DFT results

Within r2SCAN, AgCu2SbSe4 [I-42m] is found to have a shear modulus μ of 19 GPa and an elastic modulus (E) of 51 GPa.